We ran DD-RSH-CAM on an oxygen monovacancy in SbP5O14 (No. 62) (Wyckoff 8d, x = 0.12, y = 0.5, z = 0.68) (remark: further charges may be stable) and found that its trap level E_t − E_v (2+/0) is 4.51 eV, its trap depth E_c − E_t (2+/0) is 3.78 eV, its trap level E_t − E_v (0/2-) is 5.17 eV and its trap depth E_c − E_t (0/2-) is 3.13 eV. When MgCu3P2 (No. 12) is calculated with r2SCAN, the average QTAIM charge of Mg is 1.68 e, the average QTAIM charge of Cu is 0.14 e and the average QTAIM charge of P is -1.05 e. When a native oxygen interstitial in Ca2PdO4 (No. 55) is calculated with r²SCAN with HSE06 band edges (remark: further charges may be stable), the acceptor ionization energy (0/-) is 1.84 eV and the trap depth E_c − E_t (0/-) is 0.60 eV. We ran r2SCAN on MgTa2S4 (No. 44) (remark: without LO-TO splitting) and found that its maximum zone-center phonon frequency (no LO-TO splitting) is 398 cm-1. We ran r²SCAN+rVV10 on La4O4ICl3 (P4mm) and found that its atomic volume is 21.0 Å3/atom. When MnUO4 (manganese uranate) (No. 65) is calculated with HSE06, the computed band gap is 1.95 eV. We ran r²SCAN+rVV10 on Rb2HfTaTe6 (No. 225) and found that its crystallographic density D_x is 6.28 g cm⁻³, its decomposition energy (negative if stable) is 196 meV per atom, its cohesive energy of the solid is 3.84 eV/atom and its N(E_F) is 0.44 per eV per atom. We ran PET-OMAD-S (machine-learned potential) on MgSn3S2Se2 (No. 166) and found that its elastic stiffness c44 is 41.59 GPa, its Poisson's ratio (Hill) is 0.323, its speed of sound (longitudinal, polycrystalline) is 4.053 km s⁻¹, its polycrystalline shear wave velocity is 2.072 km s⁻¹ and its Debye temperature Θ_D from the average sound velocity is 241.6 K. When a neutral zirconium monovacancy in scheelite-type zirconium silicate (Zr-rich growth conditions) is calculated with r2SCAN, the Δμ_tot is 0.0 μ_B. When RbCuPaSe3 (No. 63) is calculated with HSE06, the computed direct band gap is 2.14 eV. We ran r2SCAN on Ca8Pt2Si (Cm) and found that its silicon electric field gradient (V_zz) is 3.52 ×10²¹ V/m² and its EFG asymmetry parameter η at the Si site is 0.42. We ran r²SCAN+rVV10 on Fm-3m TiN(100) on C2/m Ga2O3(100) (remark: this method failed a lab check: work of separation) and found that its interface separation energy is 2.24 J m⁻². We ran r²SCAN+rVV10 on SrCuScTe2Se (No. 63) (temp. 600 K) and found that its wavenumber below which modes carry 50% of the heat in a polycrystal with 100 nm grains is 48 cm-1 and its wavenumber below which modes carry 90% of the heat in a polycrystal with 100 nm grains is 130 cm-1. We ran r²SCAN+rVV10 on tetragonal Sn(110) deposited on cubic YRh2(110), lattice match 2 and found that its interface separation energy is 3.05 J m⁻², its closest atomic contact across the interface is 2.59 angstrom and its junction contact potential is 0.242 eV. When AuBO2 (No. 4) is calculated with r2SCAN, the formation energy is -1.57 eV/atom. When Ge4Si3C (Pm) (-3.6% biaxial strain in the (100) plane, other dimensions held) is calculated with r2SCAN, the lowest zone-center optical phonon frequency (negative if imaginary) is 51.62 cm-1. When HfFe (Pm-3m) is calculated with r2SCAN, the Hf 5d PDOS at E_F (states/eV/Hf atom) is 0.19 and the Fe 3d PDOS at E_F (states/eV/Fe atom) is 0.36. When Sr3Cu2Ge4 (No. 12) is calculated with r2SCAN, the 450 nm reflectance is 40 %, the 550 nm reflectance is 43 %, the 633 nm reflectance is 40 % and the 650 nm reflectance is 38 %. We ran r²SCAN with HSE06 band edges on interstitial Li in Sr2(NO3)(OH)3 (P-62m) and found that its unpaired-electron count n_unp at a net charge of +1 is 0.00, its unpaired-electron count n_unp at a net charge of 0 is 1 and its unpaired-electron count n_unp at a net charge of -1 is 0.00. We ran r²SCAN with HSE06 band edges on bromine on the oxygen site in SrBiO2Br (No. 63) (remark: further charges may be stable) and found that its unpaired-electron count n_unp at a net charge of +1 is 0.00, its unpaired-electron count n_unp at a net charge of 0 is 1 and its unpaired-electron count n_unp at a net charge of -1 is 0.00. When Rb2SeF6 (No. 164) is calculated with r2SCAN, the rubidium electric field gradient (V_zz) is 0.114 ×10²¹ V/m², the EFG asymmetry parameter η at the Rb site is 0.00, the magnitude of e²qQ/h at the Rb site is 0.368 MHz, the highest Rb NQR frequency is 0.184 MHz, the selenium electric field gradient (V_zz) is 0.183 ×10²¹ V/m² and the EFG asymmetry parameter η at the Se site is 0.00. When Pu2BrCl3 (C2/m) is calculated with r²SCAN+rVV10, the E_hull is 97 meV per atom, the cohesive energy of the solid is 4.27 eV/atom, the crystallographic density D_x is 6.33 g cm⁻³ and the ΔH_f (incl. SOC) is -2.045 eV/atom. We ran r2SCAN on Fr3SeF7 (P4/mbm) and found that its E_hull is 0.0 meV per atom, its crystallographic density D_x is 6.02 g cm⁻³ and its ΔH_f (incl. SOC) is -2.439 eV/atom. When Hf2ScN (No. 194) ([11-20] axis strained uniaxially by +2.4%) is calculated with r2SCAN (remark: without LO-TO splitting), the maximum zone-center phonon frequency (no LO-TO splitting) is 490 cm-1.